DFT results

| compound | space group | system | theory | Os isomer shift relative to a ¹⁸⁹Ir source [mm/s] |
|---|---|---|---|---|
| OsBrCl3 | P21/c, monoclinic | 189Os Mössbauer spectroscopy | r2SCAN+rVV10 | 1.07 |
| BaOsF6 | R-3 | 189Os Mössbauer spectrum | DFT (r2SCAN) | 1.47 |